Simulation summary

rhombohedral LiMoO₃ (R3c) by r2SCAN → unit-cell volume (hexagonal axes) 307.2 Å³, number of formula units Z 6
β-W by spline MEAM (force field) → unit-cell volume (8 atoms) 127.0 Å³
hexagonal CsPb₂Cl₉ (P6₃/mmc) by r²SCAN+rVV10 → unit-cell volume (24 atoms) 849.4 Å³
tetragonal BaGeSi (I4₁md) by r2SCAN → unit-cell volume 323.8 Å³, number of atoms in the cell 12
orthorhombic Si₃GeSn₂ (Imm2) by PBEsol → unit-cell volume 298.6 Å³, number of formula units Z 2, volume per atom 24.89 Å³
L12 PdAu3 (Pm-3m) by rev-vdW-DF2 → unit-cell volume 67.40 Å³, number of atoms in the cell 4
Ag8Os(BC2N2)(BC4N4)7(CN)N (P1) by r2SCAN → unit-cell volume (80 atoms) 1463 Å³, volume per atom 18.29 Å³
tetragonal SrPd₂P₄ (I4/mmm) by r²SCAN+SOC → unit-cell volume 271.4 Å³, number of atoms in the cell 14
orthorhombic ordered In₀.₅Al₀.₅N (Pmn2₁) by PBEsol → unit-cell volume (8 atoms) 101.9 Å³
hexagonal Be₃La₂P₄ (P-6m2) by PBEsol → unit-cell volume 195.9 Å³, number of atoms in the cell 9, volume per atom 21.76 Å³
hexagonal HfWN₂ (P-6m2) by MACE-MPA-0 (machine-learned potential) → unit-cell volume 52.78 Å³, number of atoms in the cell 4
CsK4ReO6 (C2/m) by r2SCAN → unit-cell volume (24 atoms) 425.5 Å³, volume per atom 17.73 Å³
cubic CsBiO₃ (Pm-3m) by revPBE → unit-cell volume 89.53 Å³, number of formula units Z 1
tetragonal Ba₃Sc₂O₅F₂ (I4/mmm) by SevenNet-0 (machine-learned potential) → unit-cell volume 397.5 Å³, number of atoms in the cell 24, volume per atom 16.56 Å³
orthorhombic K₂CuAuO₄ (Amm2) by MACE-MPA-0+D3(BJ) (machine-learned potential) → unit-cell volume 295.9 Å³, number of atoms in the cell 16
hexagonal La₅B₃O₁₃ (P6₃/m) by r2SCAN → unit-cell volume 535.9 Å³, number of atoms in the cell 42